1. orthorhombic CaZr₂TeO₈ (space group Cmmm), N_O, Wyckoff position 4j (0, 0.28, 0.5): r²SCAN with HSE06 band edges zero phonon line (hole capture at charge -1) 2.37 eV, relaxation energy (hole capture at charge -1) 1.21 eV, mean phonon energy (hole capture at charge -1) 50 meV, lower bound on the Huang Rhys factor (hole capture at charge -1) 24.4, classical barrier to nonradiative capture (hole capture at charge -1) 0.28 eV, emission peak if radiative (hole capture at charge -1) 1.16 eV
2. Bi3In4S10 (space group P-1), In vacancy, site 2i at 0.13 0.88 0.06: r²SCAN with HSE06 band edges (remark: further charges may be stable) zero phonon line (hole capture at charge 0) 0.85 eV, classical barrier to nonradiative capture (hole capture at charge 0) 0.00 eV
3. trigonal ordered Ge₀.₅Si₀.₅O₂ (space group P3₁21), Al_Si: r²SCAN with HSE06 band edges (remark: further charges may be stable) zero phonon line (electron capture at charge 0) 4.12 eV, relaxation energy (electron capture at charge 0) 1.28 eV, mean phonon energy (electron capture at charge 0) 73 meV, lower bound on the Huang Rhys factor (electron capture at charge 0) 17.7, classical barrier to nonradiative capture (electron capture at charge 0) 1.57 eV, emission peak if radiative (electron capture at charge 0) 2.84 eV
4. orthorhombic Ga₂GeO₅ (space group Cmcm), Oᵢ: r²SCAN with HSE06 band edges zero phonon line (electron capture at charge -1) 2.44 eV, relaxation energy (electron capture at charge -1) 3.00 eV
5. hexagonal Li₂O₂ (lithium peroxide) (space group P6̄2m), F_O, Wyck. 4h, x/a = 1/3, y/b = 2/3, z/c = 0.19: r²SCAN with HSE06 band edges (remark: further charges may be stable) zero phonon line (electron capture at charge 0) 2.90 eV, relaxation energy (electron capture at charge 0) 1.68 eV, mean phonon energy (electron capture at charge 0) 89 meV, lower bound on the Huang Rhys factor (electron capture at charge 0) 18.8, classical barrier to nonradiative capture (electron capture at charge 0) 0.22 eV, emission peak if radiative (electron capture at charge 0) 1.22 eV
6. spinel zinc rhodium oxide, vanadium dopant on a Rh site: r²SCAN with HSE06 band edges zero phonon line (electron capture at charge +1) 1.61 eV, relaxation energy (electron capture at charge +1) 0.28 eV, mean phonon energy (electron capture at charge +1) 62 meV, lower bound on the Huang Rhys factor (electron capture at charge +1) 4.5, emission peak if radiative (electron capture at charge +1) 1.33 eV
7. alpha-arsenic selenide, Ruᵢ: hybrid DFT (HSE06) zero phonon line (electron capture at charge +2) 1.10 eV, relaxation energy (electron capture at charge +2) 0.20 eV, mean phonon energy (electron capture at charge +2) 12 meV, lower bound on the Huang Rhys factor (electron capture at charge +2) 16.1, classical barrier to nonradiative capture (electron capture at charge +2) 1.03 eV, emission peak if radiative (electron capture at charge +2) 0.90 eV
8. SrCaSe2 (space group P4/nmm), Ca vacancy: r²SCAN+rVV10 with HSE06 band edges zero phonon line (electron capture at charge -1) 1.96 eV, relaxation energy (electron capture at charge -1) 0.61 eV, mean phonon energy (electron capture at charge -1) 21 meV, lower bound on the Huang Rhys factor (electron capture at charge -1) 29.3, classical barrier to nonradiative capture (electron capture at charge -1) 0.76 eV, emission peak if radiative (electron capture at charge -1) 1.35 eV
9. orthorhombic V₂O₅ (vanadium(V) oxide) (space group Pnma), Cr_V, Wyckoff position 4c at (0.37, 0.25, 0.02): r²SCAN+rVV10 with HSE06 band edges (remark: further charges may be stable) zero phonon line (electron capture at charge +1) 1.96 eV, relaxation energy (electron capture at charge +1) 0.71 eV, mean phonon energy (electron capture at charge +1) 77 meV, lower bound on the Huang Rhys factor (electron capture at charge +1) 9.2, classical barrier to nonradiative capture (electron capture at charge +1) 0.55 eV, emission peak if radiative (electron capture at charge +1) 1.25 eV
10. rhombohedral Bi₂Se₂S (space group R3m), Sn_Bi, on the 3a site, fractional coordinates 0, 0, 0.2: r²SCAN+rVV10 with HSE06 band edges (remark: further charges may be stable) zero phonon line (hole capture at charge -1) 0.68 eV, relaxation energy (hole capture at charge -1) 0.32 eV, mean phonon energy (hole capture at charge -1) 20 meV, lower bound on the Huang Rhys factor (hole capture at charge -1) 16.2, classical barrier to nonradiative capture (hole capture at charge -1) 0.10 eV, emission peak if radiative (hole capture at charge -1) 0.36 eV
11. trigonal AgScP₂Se₆ (space group P3̄1c), I_Se: r²SCAN+rVV10 with HSE06 band edges (remark: further charges may be stable) zero phonon line (electron capture at charge +1) 1.20 eV, relaxation energy (electron capture at charge +1) 0.56 eV, mean phonon energy (electron capture at charge +1) 20 meV, lower bound on the Huang Rhys factor (electron capture at charge +1) 28.1, classical barrier to nonradiative capture (electron capture at charge +1) 0.18 eV, emission peak if radiative (electron capture at charge +1) 0.64 eV
12. barylite-1O (BaBe₂Si₂O₇), N_O, on the 2a site, fractional coordinates 0, 0.78, 0.41: r²SCAN with HSE06 band edges zero phonon line (electron capture at charge 0) 4.88 eV
13. alpha-magnesium pyrovanadate, Mg_V, atomic position 4e: 0.36, 0.74, 0.03: r²SCAN with HSE06 band edges (remark: further charges may be stable) zero phonon line (hole capture at charge 0) 2.76 eV, classical barrier to nonradiative capture (hole capture at charge 0) 0.05 eV
14. monoclinic ordered Zr₀.₅Ti₀.₅O₂ (space group P2/c), Nb_Zr: r²SCAN with HSE06 band edges (remark: further charges may be stable) zero phonon line (hole capture at charge 0) 3.46 eV, relaxation energy (hole capture at charge 0) 0.74 eV, mean phonon energy (hole capture at charge 0) 79 meV, lower bound on the Huang Rhys factor (hole capture at charge 0) 9.4, emission peak if radiative (hole capture at charge 0) 2.73 eV
15. orthorhombic MgAl₂O₄ (magnesium aluminate) (space group Cmcm), Li_Mg: r²SCAN with HSE06 band edges (remark: further charges may be stable) zero phonon line (electron capture at charge 0) 5.50 eV, relaxation energy (electron capture at charge 0) 1.48 eV, mean phonon energy (electron capture at charge 0) 74 meV, lower bound on the Huang Rhys factor (electron capture at charge 0) 20.1, classical barrier to nonradiative capture (electron capture at charge 0) 2.71 eV, emission peak if radiative (electron capture at charge 0) 4.01 eV
16. hexagonal ordered W₀.₅Mo₀.₅S₂ (space group P6̄m2), Vac_S, 2g site at (0, 0, 0.38): r²SCAN+rVV10 with HSE06 band edges zero phonon line (hole capture at charge -1) 0.95 eV, relaxation energy (hole capture at charge -1) 0.07 eV, emission peak if radiative (hole capture at charge -1) 0.88 eV, emission width at 300 K (hole capture at charge -1) 0.14 eV
17. KTaP2O6(P2O7) (space group P212121), interstitial K: r²SCAN with HSE06 band edges (remark: further charges may be stable) zero phonon line (hole capture at charge 0) 4.06 eV, relaxation energy (hole capture at charge 0) 1.01 eV, mean phonon energy (hole capture at charge 0) 111 meV, lower bound on the Huang Rhys factor (hole capture at charge 0) 9.1, classical barrier to nonradiative capture (hole capture at charge 0) 2.32 eV, emission peak if radiative (hole capture at charge 0) 3.06 eV
18. triclinic Lu₂Ge₂O₇ (lutetium pyrogermanate) (space group P1̄), N_O, Wyckoff position 2i (0.04, 0.9, 0.64): r²SCAN with HSE06 band edges zero phonon line (electron capture at charge 0) 3.16 eV, relaxation energy (electron capture at charge 0) 1.46 eV, mean phonon energy (electron capture at charge 0) 52 meV, lower bound on the Huang Rhys factor (electron capture at charge 0) 27.8, classical barrier to nonradiative capture (electron capture at charge 0) 0.50 eV, emission peak if radiative (electron capture at charge 0) 1.70 eV
19. α-strontium cyanamide (space group Pnma), Cuᵢ: r²SCAN with HSE06 band edges zero phonon line (hole capture at charge 0) 3.57 eV, relaxation energy (hole capture at charge 0) 1.42 eV, mean phonon energy (hole capture at charge 0) 67 meV, classical barrier to nonradiative capture (hole capture at charge 0) 0.81 eV, emission peak if radiative (hole capture at charge 0) 2.15 eV, emission width at 300 K (hole capture at charge 0) 0.78 eV
20. orthorhombic ordered Mg₀.₅Zn₀.₅Se (space group Pmc2₁), Li_Zn: r²SCAN+rVV10 with HSE06 band edges (remark: further charges may be stable) zero phonon line (electron capture at charge 0) 2.43 eV, relaxation energy (electron capture at charge 0) 0.45 eV, mean phonon energy (electron capture at charge 0) 28 meV, lower bound on the Huang Rhys factor (electron capture at charge 0) 16.2, classical barrier to nonradiative capture (electron capture at charge 0) 2.15 eV, emission peak if radiative (electron capture at charge 0) 1.98 eV
21. beta-cadmium diphosphide, Vac_Cd: r²SCAN with HSE06 band edges (remark: further charges may be stable) zero phonon line (electron capture at charge -1) 1.30 eV, relaxation energy (electron capture at charge -1) 0.10 eV, emission peak if radiative (electron capture at charge -1) 1.20 eV, emission width at 300 K (electron capture at charge -1) 0.17 eV
22. rhombohedral ZnInGaO₄ (indium gallium zinc oxide) (space group R3m), Pb_Zn: r²SCAN with HSE06 band edges (remark: further charges may be stable) zero phonon line (hole capture at charge +1) 1.90 eV, relaxation energy (hole capture at charge +1) 0.87 eV, mean phonon energy (hole capture at charge +1) 59 meV, lower bound on the Huang Rhys factor (hole capture at charge +1) 14.6, classical barrier to nonradiative capture (hole capture at charge +1) 0.31 eV, emission peak if radiative (hole capture at charge +1) 1.03 eV
23. CdZnTe2 (space group P-4m2), interstitial Cd: r²SCAN+rVV10 with HSE06 band edges (remark: further charges may be stable) zero phonon line (hole capture at charge +1) 1.11 eV, relaxation energy (hole capture at charge +1) 0.31 eV, mean phonon energy (hole capture at charge +1) 17 meV, lower bound on the Huang Rhys factor (hole capture at charge +1) 18.5, classical barrier to nonradiative capture (hole capture at charge +1) 0.52 eV, emission peak if radiative (hole capture at charge +1) 0.80 eV
24. IrSb2 (space group P21/c), Te on Sb's site, site 4e at 0.16 0.64 0.32: r²SCAN with HSE06 band edges (remark: further charges may be stable) zero phonon line (hole capture at charge -1) 0.47 eV, relaxation energy (hole capture at charge -1) 0.18 eV, mean phonon energy (hole capture at charge -1) 14 meV, lower bound on the Huang Rhys factor (hole capture at charge -1) 13.4, classical barrier to nonradiative capture (hole capture at charge -1) 0.11 eV, emission peak if radiative (hole capture at charge -1) 0.29 eV